Computed values

P63/mmc Mg(0001) on R3c BiAlO3(11-20)
functional: r²SCAN+rVV10 with HSE06 band edges
remark: this method failed a lab check: a barrier's change between two metals on one substrate
electron Schottky barrier: 0.460 eV
hole Schottky barrier: 3.22 eV